At the HSE06+D3 level, Cs4Na3CaAsTe3 (C2/m) shows a magnetic moment of 0.00 μB/formula unit. According to GGA-PBEsol, Li5Ge4 (Amm2, no. 38) has a net magnetisation of 0.00 μB per formula unit. At the r²SCAN level, CdMn3S4 (P-43m, no. 215) shows a total spin moment per formula unit of 0.00 μB. According to GGA-PBEsol, Mn4Pd3Pt (P4/mmm, no. 123) (remark: not the ground state) has a total magnetization per formula unit of 17.59 μB. According to r2SCAN+U, CuNi2IrO6 (R3, no. 146) has a total magnetic moment per formula unit of 0.00 μB. At the r²SCAN level, LaTiNbGe2 (I-4m2, no. 119) shows a magnetic moment of 0.00 μB/formula unit. According to r2SCAN+rVV10, C10H22MnN4O16P4 (P-1) has a total magnetization per formula unit of 5.00 μB. According to HSEsol, YAl31Sb16P16 (C2, no. 5) has a net magnetisation of 0.00 μB per formula unit.